DFT results

## GeCSi4 (#20)
LDA results
unit cell volume: 385.9 Å³
number of formula units Z: 4

## tetragonal SrSnO3 (I4/mcm)
PBEsol results
conventional cell volume (Z = 4): 264.4 Å³
volume per atom: 13.22 Å³